When La2PdAu3Ge4 [P4mm] is calculated with r2SCAN, the shear modulus G is 35.1 GPa, the Young's modulus is 94.8 GPa, the Poisson coefficient is 0.35, the mass density is 10.2 g/cm3, the modulus of hydrostatic compression is 106 GPa and the universal anisotropy is 0.15. When Ba2IrZnO6 [Fm-3m] (under an applied pressure of 12 GPa) is calculated with HSE06 (remark: not the ground state), the average volume per atom is 12.3 Å3/atom. We ran r2SCAN on the (0001) surface of AgZn7Al4 [P-3m1] and found that its specific surface energy is 0.86 J m⁻². When the 193Ir Mössbauer spectrum of La2RuIrP2O2 [P-4m2] is calculated with r2SCAN, the δIS (Ir, rel. to Ir metal) is -0.28 mm/s. When LaMn2Al9 [P6/mmm] is calculated with r2SCAN, the per-atom electron population of the occupied Al(3p) states is 2.1 and the EF-referenced center of mass of the occupied Al 3p partial DOS is -3.40 eV. We ran r2SCAN on MnP-type molybdenum monoarsenide and found that its superconducting gap Δ is 0.19 meV, its relative spread of SC gap values is 58 %, its London magnetic penetration depth is 79 nm, its coherence length in the superconducting state is 240 nm, its electronic heat capacity coefficient renormalised by electron-phonon coupling is 3.7 mJ/(K² mol of formula units) and its spin-summed density of states at the Fermi energy is 0.53 per eV per atom. We ran r2SCAN on the (010) surface of Pd5Pb3 [Pmma] and found that its specific surface energy is 0.82 J m⁻². We ran r²SCAN+rVV10 on RbCrSnSe4 [Pm] and found that its b-axis hole mass mh,b is 0.45 m_e and its a-axis hole effective mass is 1.3 m_e. When Sr2Rh3PdSb4 [P-4m2] is calculated with r2SCAN, the interband ε2 at 3 eV is 6.3 and the interband ε2 at 5 eV is 7.1. When Fe3Ni4Al [I4/mmm] is calculated with r2SCAN (remark: metallic, and in good metals electrons carry most of the heat), the B/G ratio is 2.19, the speed of longitudinal sound waves is 6.17 km/s, the speed of sound (transverse waves) is 3.29 km/s, the average speed of sound is 3.67 km/s, the Debye temperature (ΘD) is 486 K and the κ_min is 1.4 W/m-K. When SrPd12 [I4/mmm] is calculated with r2SCAN, the average volume per atom is 16.6 Å3/atom. When Tl2CoNp3O12 [C2/m] is calculated with HSE06, the theoretical smallest valence-to-conduction band separation at the same k-point is 2.70 eV.